Calculated properties

crystal & space group & theory & result \\
\hline
trigonal In₂Ga₄PAs₅ & P3m1 & PBEsol & volume of the conventional unit cell (Z = 1) 288.4 Å³ \\
La3GaSi3 & Imm2 & r²SCAN & volume of the conventional unit cell 343.4 Å³; number of atoms in the cell 14 \\